DFT results

* monoclinic Tl₃Bi₂TiTe₆ (C2/m, #12): r²SCAN+rVV10 site moments (Ti) 0.96 μB
* CsCo2PuBr8 (R-3): r²SCAN+U site moments (Co) 2.58 μB, site moments (Pu) -4.77 μB
* K2BaMnBr6 (P21/c): r²SCAN+U+rVV10 site moments (Mn) 4.57 μB
* Am3AsSe2 (Immm): r²SCAN+rVV10 site moments (As) -0.20 μB, site moments (Se) -0.11 μB
* monoclinic MgNi₁₁ (C2/m, #12): r2SCAN site moments (Mg) -0.04 μB
* rhombohedral YCo₁₂B₆ (R3̄m, #166): r2SCAN site moments (Y) -0.10 μB, site moments (B) -0.06 μB
* tetragonal Ce₂USe₄ (I4̄2d, #122): r²SCAN+rVV10 site moments (Ce) 1.21 μB, site moments (U) 2.77 μB
* C14H12CoN2O10 (P-1): r²SCAN+rVV10 site moments (N) 0.03 μB, site moments (Co) 2.60 μB
* Ca2NiRh4Sb3 (P-4m2): r2SCAN site moments (Ni) 0.77 μB
* tetragonal SrMnCoP₂ (I4̄m2, #119): r2SCAN site moments (Mn) 3.02 μB, site moments (Co) -1.31 μB, site moments (P) -0.07 μB
* monoclinic EuCmZrVO₆ (Cm, #8): r²SCAN+U site moments (Eu) 6.53 μB, site moments (Cm) -6.35 μB, site moments (V) 1.65 μB
* triclinic BaCu(SeO₄)₂ (P1̄, #2): r²SCAN+U site moments (Cu) 0.77 μB
* orthorhombic LaCo₂Ni₃ (Pmma, #51): r2SCAN site moments (La) -0.16 μB, site moments (Co) 1.74 μB